DFT results

- Nd1 O3 Y1 (P3m1, #156): MACE-MPA-0 (machine-learned potential) unit cell volume 73.98 Å³, number of atoms in the cell 5